[rVV10] Br₄ICl₃ in #44: unit cell volume = 488.3 Å³, number of formula units Z = 2, volume per atom = 30.52 Å³
[DFT (r2SCAN)] ScZr₃C₂ in #164: unit-cell volume = 627.8 Å³, number of formula units Z = 6
[MACE-MPA-0 (machine-learned potential)] SnCdZn₂O₄ in #6: conventional cell volume = 115.1 Å³, number of atoms in the cell = 8
[rev-vdW-DF2] alpha-germanium monoselenide in #62: unit cell volume (Z = 4) = 187.2 Å³
[OFR2] Ca₂PdAu in #225: unit cell volume = 351.6 Å³, number of formula units Z = 4, volume per atom = 21.98 Å³
[DFT (r2SCAN)] AgAu₂TeSe₃I in #8: unit-cell volume (Z = 2) = 468.1 Å³
[DFT-PBEsol] Ba₂Cu₃ in #166: volume of the unit cell (hexagonal axes) = 407.4 Å³, number of atoms in the cell = 15, volume per atom = 27.16 Å³
[r2SCAN+rVV10] GaB₃N₂As₂ in #156: cell volume (8 atoms) = 107.2 Å³